First-principles data

We ran PBEsol on ScZr4Co5 (space group P4/mmm) and found that its unit cell volume is 154.4 Å³, its number of atoms in the cell is 10 and its volume per atom is 15.44 Å³. When Li2LaBiSe4 (space group P2/m) is calculated with r²SCAN, the unit cell volume is 201.6 Å³ and the number of atoms in the cell is 8. When Ga4AlSb5 (space group Imm2) is calculated with MACE-MPA-0 (machine-learned potential), the unit cell volume is 596.4 Å³, the number of formula units Z is 2 and the volume per atom is 29.82 Å³. When CoMnN2 (space group R3m) is calculated with r²SCAN, the unit cell volume (hexagonal axes, Z = 3) is 123.0 Å³ and the volume per atom is 10.25 Å³. When Ge7SiC8 (space group P3m1) is calculated with optB88-vdW, the unit cell volume is 212.7 Å³, the number of formula units Z is 1 and the volume per atom is 13.30 Å³. We ran r²SCAN on ZnGeF4 (space group P21) and found that its unit cell volume (12 atoms) is 183.2 Å³. We ran PBEsol on In2GaAl2N5 (space group Imm2) and found that its unit cell volume is 249.7 Å³, its number of formula units Z is 2 and its volume per atom is 12.48 Å³. When Ag2ZnSnS4 (space group I-42m) is calculated with LDA, the unit cell volume (Z = 2) is 350.6 Å³ and the volume per atom is 21.92 Å³. When antiperovskite Ba3SnO (space group Pm-3m) is calculated with LAK, the unit cell volume is 170.2 Å³ and the number of formula units Z is 1. We ran r2SCAN+U on SnVO(PO4) (space group P-1) and found that its unit cell volume (Z = 2) is 202.6 Å³ and its volume per atom is 12.66 Å³. We ran PBE on Mg2La (space group Immm) and found that its unit cell volume (Z = 2) is 167.9 Å³ and its volume per atom is 27.98 Å³. We ran PBE+U on TlFePO4 (space group C2/c) and found that its unit cell volume (56 atoms) is 906.6 Å³ and its volume per atom is 16.19 Å³.